Calculated properties

O12P3SnV2 (C2) by r²SCAN+U => mean Bader charge (Sn) 1.56 e, mean Bader charge (V) 2.22 e, mean Bader charge (P) 3.90 e, mean Bader charge (O) -1.48 e
Ga5Mg4Ru (I4mm) by r²SCAN => mean Bader charge (Mg) 1.34 e, mean Bader charge (Ru) -1.43 e, mean Bader charge (Ga) -0.79 e
HfSc7Zr4 (P2/m) by r²SCAN => mean Bader charge (Sc) 0.82 e, mean Bader charge (Hf) -0.87 e, mean Bader charge (Zr) -1.22 e
BaGa2In2 (I4/mmm) by r²SCAN => mean Bader charge (Ba) 1.23 e, mean Bader charge (In) -0.15 e, mean Bader charge (Ga) -0.47 e
SrAs2P (C2/m) by r²SCAN => mean Bader charge (Sr) 1.45 e, mean Bader charge (As) -0.58 e, mean Bader charge (P) -0.29 e
Au8Cu3Pd8 (P-1) by r²SCAN => mean Bader charge (Pd) 0.00 e, mean Bader charge (Cu) 0.37 e, mean Bader charge (Au) -0.14 e
Ni2PtTi2 (P4/mbm) by r²SCAN => mean Bader charge (Ti) 1.48 e, mean Bader charge (Ni) -0.89 e, mean Bader charge (Pt) -1.19 e
Mg5Ag3 (I4/mcm) by r²SCAN => mean Bader charge (Mg) 1.46 e, mean Bader charge (Ag) -2.43 e
Mg2SSb (R-3m) by r²SCAN => mean Bader charge (Mg) 1.65 e, mean Bader charge (Sb) -1.53 e, mean Bader charge (S) -1.77 e
Ca2Ga3Ni4Sn (P-4m2) by r²SCAN => mean Bader charge (Ca) 1.41 e, mean Bader charge (Ni) -0.62 e, mean Bader charge (Ga) -0.11 e, mean Bader charge (Sn) -0.03 e
Rh3SbY2 (P63/mmc) by r²SCAN => mean Bader charge (Y) 1.63 e, mean Bader charge (Rh) -1.03 e, mean Bader charge (Sb) -0.15 e
PtV11 (Immm) by r²SCAN => mean Bader charge (V) 0.20 e, mean Bader charge (Pt) -2.19 e
GdSb2 (Cmce) by r²SCAN+rVV10 => mean Bader charge (Gd) 1.54 e, mean Bader charge (Sb) -0.77 e
Ca3Rh4Ga2 (C2/m) by r²SCAN => mean Bader charge (Ca) 1.36 e, mean Bader charge (Rh) -1.07 e, mean Bader charge (Ga) 0.10 e
KLiS (P63/mmc) by r²SCAN => mean Bader charge (K) 0.78 e, mean Bader charge (Li) 0.87 e, mean Bader charge (S) -1.65 e
SrMgZnSn2 (P4/nmm) by r²SCAN => mean Bader charge (Sr) 1.41 e, mean Bader charge (Mg) 1.47 e, mean Bader charge (Zn) -0.16 e, mean Bader charge (Sn) -1.36 e
ordered Cs0.5Na0.5MgAs (P4mm) by r²SCAN+rVV10 => mean Bader charge (Cs) 0.69 e, mean Bader charge (Na) 0.83 e, mean Bader charge (Mg) 1.57 e, mean Bader charge (As) -2.34 e
Ag4Al5 (C2/m) by r²SCAN => mean Bader charge (Ag) -0.79 e, mean Bader charge (Al) 0.63 e
C8H32Mg2N2O24 (P-1) by r²SCAN+rVV10 => mean Bader charge (N) -1.27 e, mean Bader charge (H) 0.63 e, mean Bader charge (Mg) 1.78 e, mean Bader charge (C) 1.19 e, mean Bader charge (O) -1.28 e
CsS2 (I-42d) by r²SCAN+rVV10 => mean Bader charge (Cs) 0.82 e, mean Bader charge (S) -0.41 e
CaHI (P4/nmm) by r²SCAN+rVV10 => mean Bader charge (Ca) 1.51 e, mean Bader charge (H) -0.75 e, mean Bader charge (I) -0.76 e
K4NaO12U3 (Im-3m) by r²SCAN => mean Bader charge (K) 0.87 e, mean Bader charge (Na) 0.89 e, mean Bader charge (U) 2.98 e, mean Bader charge (O) -1.11 e
Au3La3Y2 (Immm) by r²SCAN => mean Bader charge (La) 1.34 e, mean Bader charge (Y) 0.70 e, mean Bader charge (Au) -1.77 e
Al4Ba2PdSi3 (P-4m2) by r²SCAN => mean Bader charge (Ba) 1.17 e, mean Bader charge (Pd) -1.75 e, mean Bader charge (Al) 1.40 e, mean Bader charge (Si) -2.06 e
LaPdP (P63/mmc) by r²SCAN => mean Bader charge (La) 1.67 e, mean Bader charge (Pd) -0.59 e, mean Bader charge (P) -1.07 e
CuFeGaIr (F-43m) by r²SCAN => mean Bader charge (Fe) 0.64 e, mean Bader charge (Ir) -1.25 e, mean Bader charge (Cu) 0.07 e, mean Bader charge (Ga) 0.54 e
GaNiSrZn (R3m) by r²SCAN => mean Bader charge (Sr) 1.33 e, mean Bader charge (Ni) -0.72 e, mean Bader charge (Zn) -0.31 e, mean Bader charge (Ga) -0.30 e
Cr7Ti5 (P-3m1) by r²SCAN => mean Bader charge (Ti) 1.08 e, mean Bader charge (Cr) -0.77 e
Ag9CaSr2 (R-3m) by r²SCAN => mean Bader charge (Sr) 1.31 e, mean Bader charge (Ca) 1.45 e, mean Bader charge (Ag) -0.45 e
AsNbOY (P4/nmm) by r²SCAN => mean Bader charge (Y) 2.13 e, mean Bader charge (Nb) 0.72 e, mean Bader charge (As) -1.43 e, mean Bader charge (O) -1.42 e
Au2Ba2Sb (C2/m) by r²SCAN+rVV10 => mean Bader charge (Ba) 1.31 e, mean Bader charge (Au) -0.92 e, mean Bader charge (Sb) -0.77 e
Sr11Ge4N6 (P4/nbm) by r²SCAN => mean Bader charge (Sr) 1.36 e, mean Bader charge (Ge) -0.97 e, mean Bader charge (N) -1.85 e